Ti3RuSe6 in R-3 by DFT (r2SCAN) => site moments (Ru) 0.10 μB
Ba6IrBi2 in P21/c by r²SCAN+rVV10 => site moments (Ir) -0.04 μB
La$_{5}$Pd$_{2}$O$_{12}$ in C2/m, no. 12 by DFT (r2SCAN) => site moments (Pd) 0.13 μB
NbWCr$_{4}$ in F$\bar{4}$3m, no. 216 by DFT (r2SCAN) => site moments (Nb) 0.08 μB, site moments (W) 0.06 μB, site moments (Cr) 0.18 μB
SrLa$_{2}$Ni in R3m, no. 160 by DFT (r2SCAN) => site moments (Sr) 0.07 μB, site moments (Ni) 0.05 μB
Li$_{3}$Pu$_{3}$TaS$_{8}$ in R$\bar{3}$m, no. 166 by DFT (r2SCAN) => site moments (Pu) 4.78 μB, site moments (Ta) 0.39 μB
V$_{4}$Fe$_{3}$Co in P4/mmm, no. 123 by DFT (r2SCAN) => site moments (Co) -1.41 μB
MnFeNiSi in F$\bar{4}$3m, no. 216 by DFT (r2SCAN) => site moments (Mn) 3.19 μB, site moments (Fe) 1.26 μB, site moments (Ni) 0.64 μB, site moments (Si) -0.04 μB
MnNi$_{4}$ in Immm, no. 71 by DFT (r2SCAN) => site moments (Mn) 3.60 μB; vs observed: Ni0.8Mn0.2 (alloy): ordered moment 0.98 μB (for Mn, 96 K, in 20 kOe field, neutron diffuse scattering)
K$_{2}$TlNi$_{3}$F$_{12}$ in R$\bar{3}$m, no. 166 by r²SCAN+U => site moments (Ni) 1.53 μB
GdAl3(BO3)4 in R32 by DFT (r2SCAN) => site moments (Gd) 6.88 μB
Fr$_{3}$RbHg$_{2}$F$_{9}$ in P$\bar{3}$m1, no. 164 by DFT (r2SCAN) => site moments (Hg) 0.16 μB
Mn2NiPd5 in I4/mmm by DFT (r2SCAN) => site moments (Mn) 4.10 μB, site moments (Ni) 0.94 μB
Ba$_{2}$CmTiO$_{6}$ in Fm$\bar{3}$m, no. 225 by DFT (r2SCAN) => site moments (Cm) 5.72 μB, site moments (Ti) 0.05 μB, site moments (O) -0.06 μB
RbVBr$_{5}$ in Imm2, no. 44 by r²SCAN+U+rVV10 => site moments (V) 1.06 μB
K3Ag2FeCl9 in C2/m by r²SCAN+U+rVV10 => site moments (Ag) -0.16 μB, site moments (Fe) 3.97 μB
Cs$_{3}$Eu$_{2}$Cl$_{9}$ in P$\bar{3}$m1, no. 164 by r²SCAN+rVV10 => site moments (Eu) 6.10 μB
Ba$_{6}$PtZn$_{2}$ in P2$_{1}$/c, no. 14 by DFT (r2SCAN) => site moments (Zn) 0.08 μB
CaCo$_{4}$As$_{2}$ in P4$_{2}$/mnm, no. 136 by DFT (r2SCAN) => site moments (Co) 1.73 μB